First-principles data

intermetallic TaWCo4 (#216) | PBE | unit cell volume 295.9 Å³ | number of formula units Z 4
NbW2Mo3C6 (P3m1) | PBE | unit cell volume (12 atoms) 127.8 Å³
Zr6GeBi2 (#174) | r2SCAN | unit cell volume 205.7 Å³ | number of atoms in the cell 9 | volume per atom 22.86 Å³
Hg4CrGaO7 (P63/mmc) | PBE+U | unit cell volume (Z = 2) 385.3 Å³
HoPd2Si2 (holmium palladium silicide) (#139) | PET-OMat-S (machine-learned potential) | cell volume V 170.8 Å³ | number of formula units Z 2
ordered Mo0.75W0.25Se2 (#160) | rev-vdW-DF2 | unit-cell volume (hexagonal axes, 36 atoms) 740.2 Å³ | volume per atom 20.56 Å³
intermetallic Ta4RhCu (#65) | r2SCAN+SOC | volume of the unit cell (Z = 2) 197.5 Å³
intermetallic HfAg2 (#129) | r2SCAN | unit cell volume (Z = 2) 113.3 Å³
HfSn2O6 (Pbcn) | r2SCAN+rVV10 | conventional cell volume (Z = 4) 429.1 Å³
Ho2Cr3C6 (Cmmm) | PBE | cell volume V (22 atoms) 230.6 Å³
cubic CsHgCl3 (Pm-3m) | r2SCAN+rVV10 | cell volume (5 atoms) 147.3 Å³ | volume per atom 29.46 Å³
CsRb2F3 (Immm) | r2SCAN | unit cell volume (12 atoms) 287.8 Å³ | volume per atom 23.98 Å³
LiLaSn2O6 (lithium lanthanum tin oxide) (#121) | SevenNet-0 (machine-learned potential) | conventional cell volume 261.3 Å³ | number of atoms in the cell 20
intermetallic MoIr (#62) | PBEsol | cell volume (Z = 8) 233.0 Å³
HfTi2C3 (P3m1) | HSE06 | unit-cell volume 155.4 Å³ | number of atoms in the cell 12
NbSn2S6 (C2/m) | r2SCAN+D3(BJ) | conventional cell volume (Z = 2) 399.3 Å³ | volume per atom 22.18 Å³
SbN2SeS (#12) | r2SCAN+D3(BJ) | volume of the conventional unit cell (Z = 4) 481.8 Å³ | volume per atom 24.09 Å³
rocksalt RbCl | LDA | unit cell volume (8 atoms) 259.0 Å³ | volume per atom 32.38 Å³
Mg23Sb2Se15S8 (#1) | HSEsol | unit-cell volume (48 atoms) 1208 Å³
InAlCO (#186) | PBE | conventional cell volume 101.0 Å³ | number of atoms in the cell 8 | volume per atom 12.63 Å³
wurtzite GaSb (P63mc) | r2SCAN | cell volume 115.2 Å³ | number of atoms in the cell 4
Sc5SiS4 (#87) | r2SCAN+rVV10 | volume of the conventional unit cell 362.6 Å³ | number of atoms in the cell 20
intermetallic PtAuSn4 (#123) | LDA | unit cell volume (Z = 1) 140.4 Å³
ZnW2O5 (P3m1) | r2SCAN | unit cell volume (64 atoms) 709.8 Å³
Y4SbS3 (#139) | BEEF-vdW | unit cell volume 379.0 Å³ | number of formula units Z 2
SrAuP (strontium gold phosphide) (#36) | PBEsol | volume of the conventional unit cell (12 atoms) 286.3 Å³ | volume per atom 23.86 Å³
half-Heusler HfNiSn | PBEsol | volume of the unit cell 220.3 Å³ | number of atoms in the cell 12
AlB4NP4 (#160) | HISS | unit cell volume (hexagonal axes) 354.4 Å³ | number of atoms in the cell 30 | volume per atom 11.81 Å³
Mg2SrSn2S5 (magnesium strontium tin sulfide) (#139) | PBE | unit cell volume (20 atoms) 463.6 Å³
YNi2B (yttrium nickel boride) (#180) | PBE | volume of the unit cell (Z = 3) 162.5 Å³
Ag2YAuCl6 (silver yttrium gold chloride) (#225) | PBE | unit-cell volume 1170 Å³ | number of formula units Z 4
BeAlBO4 (I212121) | r2SCAN | unit-cell volume 220.1 Å³ | number of formula units Z 4